First-principles data

1. CaMg2Bi2(0001) on top of InP(111)B, coincidence cell 2: r2SCAN+rVV10 work of separation 1.19 J/m², shortest distance across 2.52 Å, interface dipole -0.935 eV